Simulation summary

CeHI2 (R3m, #160) / rVV10 / theoretical density: 5.598 g/cm^3 / average nearest-neighbor distance: 2.838 Å / a-axis length: 4.176 Å / mean Ce-site bond distance (CN = 3): 2.411 Å
TbCrO4 (I41/a) / r2SCAN+U / average atomic basin volume of terbium from Bader analysis: 13.2 Å³ / average atomic basin volume of chromium from Bader analysis: 7.1 Å³ / average atomic basin volume of oxygen from Bader analysis: 12.7 Å³
Li4CeO4 (Cmcm, #63) / r²SCAN / energy above hull (E_hull): 49 meV atom⁻¹ / cohesive energy (E_coh): 4.92 eV/atom / theoretical density: 4.00 g/cm^3
BiTeCl (P63mc, #186), 600 K / r2SCAN+rVV10 / a-axis κ_ph within one 100 nm crystallite: 1.2 W/m-K / b-axis lattice thermal conductivity of a single 100 nm grain: 1.2 W/m-K / intragrain lattice thermal conductivity along c for a grain size of 100 nm: 0.31 W/m-K
MnGa4O8 (C2/m) / r2SCAN+U and HSE06 / ion-clamped dielectric constant: 4.17 / ionic contribution to the dielectric constant: 7.35 / refractive index: 2.04 / birefringence Δn: 0.237 / below-bandgap Fresnel reflectance: 0.117 / high-frequency polarizability α_∞: 17.3 Å³ per formula unit
TiO2 (P3221, #154) / r²SCAN / theoretical density: 2.46 g/cm^3 / energy above the convex hull of competing phases: 135 meV atom⁻¹ / cohesive energy (E_coh): 6.65 eV/atom [measured: TiO2 (phase not stated): cohesive energy = 1916 kJ/mol (atomization enthalpy from thermochemical formation enthalpies); TiO2 (rutile, P42/mnm): density = 4.26 g/cm³ (white pigment)]
ZrTi3C4 (Cmmm, #65) / SOGGA / atomic volume: 10.6 Å3/atom
CaCuO2 (P4/mmm, #123) / optB88-vdW+U / calculated bandgap energy: 0.00 eV [measured: band gap = 1.5 eV]
Y2Pd3Ag2 (C2/m) / r²SCAN / average Y Bader charge: 1.69 e / average Pd Bader charge: -0.72 e / average Ag Bader charge: -0.61 e
BiCuTe2 (Pnma, #62) / r2SCAN+D4 / atomic volume: 29.9 Å3/atom
Fe6GaTl (P4/mmm), +1.5% biaxial strain in the (001) plane / rMS-RPBEl / net spin moment: 1.79 μB/atom
Bi2NpO6 (Pnnm, #58) / r2SCAN+U / E_form: -2.05 eV/atom
Ga2SeS2 (I41md, #109) / HSE06 / ion-clamped dielectric constant: 4.93 / refractive index: 2.22 / birefringence Δn: 0.061 / below-bandgap Fresnel reflectance: 0.144 / high-frequency polarizability α_∞: 16.5 Å³ per formula unit
Cs3Fe2Cl9 (P-3m1, #164) / r2SCAN+U+rVV10 / electric field gradient V_zz at Fe: 2.75 ×10²¹ V/m² / (V_xx − V_yy)/V_zz at the Fe site: 0.00
ZrTiSbP (P63mc, #186) / r²SCAN / ε_2 at 3 eV excluding the intraband (Drude) term: 21 / ε_2 at 5 eV excluding the intraband (Drude) term: 9.0
CsGeVF6 (P1, #1) / r2SCAN+U / magnitude of e²qQ/h at the Ge site: 77.0 MHz / highest zero-field quadrupole resonance frequency of the Ge nuclei: 12.8 MHz / electric field gradient V_zz at V: 6.56 ×10²¹ V/m² / (V_xx − V_yy)/V_zz at the V site: 0.77 / magnitude of e²qQ/h at the V site: 8.25 MHz / highest zero-field quadrupole resonance frequency of the V nuclei: 1.65 MHz